{"formula": "C9H7BrO2", "sg": "P1", "xc": "r²SCAN+rVV10", "E_above_hull [meV atom⁻¹]": 306, "cohesion energy [eV/atom]": 5.01, "volumetric mass density [g/cm3]": 2.00}
{"formula": "Ba2NO3Pa", "sg": "Immm, no. 71", "xc": "HSE", "computed lowest direct bandgap [eV]": 2.94, "computed band gap with SOC [eV]": 2.75, "computed smallest direct gap including spin–orbit coupling (SOC) [eV]": 2.75}
{"formula": "CoCu3La4", "sg": "Pmm2, no. 25", "xc": "r²SCAN", "logarithmic volume derivative of the magnetic moment": 1.95, "bulk modulus B [GPa]": 47.6}
{"formula": "Sc2TiInC", "sg": "P4/mmm", "xc": "r²SCAN", "elastic constant C11 [GPa]": 248, "elastic constant C12 [GPa]": 34.7, "elastic constant C13 [GPa]": 55.0, "elastic constant C33 [GPa]": 274, "elastic constant C44 [GPa]": 94.5, "elastic constant C66 [GPa]": 79.9}